Simulation summary

YZrC2 (P4/mmm), on the lattice of YZrN2 | HISS | theoretical bandgap: 0.00 eV
InAsSe (Pnma) | r2SCAN+rVV10 and r2SCAN | mean LO phonon frequency ω$_{LO}$: 22 meV
MgCu2-type BaPt$_{2}$(1 0 0) slab, outermost layer a half-occupied layer of Ba, subsurface 2 Pt | r²SCAN | direction-averaged surface stress (tensile positive): 1.4 N/m
I$_{5}$SbSr$_{4}$ (C2/m) | r2SCAN+rVV10 | Sb 5s electron count per atom (filled states): 1.8 | normalized first moment of the occupied Sb 5s projected density of states about the VBM: -7.69 eV | Sb 5p electron count per atom (filled states): 5.1 | normalized first moment of the occupied Sb 5p projected density of states about the VBM: -0.70 eV | I 5p electron count per atom (filled states): 5.7 | normalized first moment of the occupied I 5p projected density of states about the VBM: -3.12 eV